Task: estimate the r2SCAN meta-GGA result for RuRh5Pd2 (I4/mmm).
Answer: states at the Fermi level 1.24 per eV per atom

Q: What does r2SCAN meta-GGA give for Sc3GeN (Pm-3m)?
A: The states at the Fermi level is 0.56 per eV per atom.

Q: What does r2SCAN meta-GGA give for Mg2PtCu (#119)?
A: The states at the Fermi level is 0.33 per eV per atom.

Q: What does r2SCAN meta-GGA give for CaCu5-type lanthanum pentanickel (#191)?
A: The states at the Fermi level is 0.70 per eV per atom.

Q: What does r2SCAN meta-GGA give for Ni3RhIr (#2)?
A: The states at the Fermi level is 1.00 per eV per atom.

Task: estimate the r2SCAN meta-GGA result for Ti3RuTe6 (R-3).
Answer: states at the Fermi level 0.37 per eV per atom

Q: What does r2SCAN+rVV10 give for BaZrSb2 (#166)?
A: The states at the Fermi level is 0.19 per eV per atom.

Q: What does r2SCAN meta-GGA give for Mn2Fe (#63)?
A: The states at the Fermi level is 0.47 per eV per atom.

Q: What does r2SCAN meta-GGA give for Au2MnAl (#225)?
A: The states at the Fermi level is 0.36 per eV per atom.

Q: What does r2SCAN meta-GGA give for UPdSi (#62)?
A: The states at the Fermi level is 0.75 per eV per atom.

Task: estimate the r2SCAN meta-GGA result for Ni5RhGe2 (#55).
Answer: states at the Fermi level 0.54 per eV per atom

Q: What does r2SCAN meta-GGA give for MgHfIrCu (#216)?
A: The states at the Fermi level is 0.59 per eV per atom.

Task: estimate the r2SCAN meta-GGA result for MnRh5Zn4 (#123).
Answer: states at the Fermi level 0.54 per eV per atom

Task: estimate the r2SCAN meta-GGA result for Na6CdGe2 (#12).
Answer: states at the Fermi level 0.031 per eV per atom

Q: What does r2SCAN meta-GGA give for Pt4Cu3Al (I4/mmm)?
A: The states at the Fermi level is 0.37 per eV per atom.

Q: What does r2SCAN meta-GGA give for Fr4NaHg3F12 (#229)?
A: The states at the Fermi level is 0.28 per eV per atom.